Simulation summary

Task: estimate the r2SCAN result for intermetallic Y2Ru5Al9 [I4/mmm].
Answer: zz component of the Y electric-field-gradient tensor in its principal axis system 12.9 ×10²¹ V/m² and η_Q(Y) 0.81